Simulation summary

Mn5Fe5Si6 in Amm2 by r²SCAN => N(E_F) 0.49 per eV per atom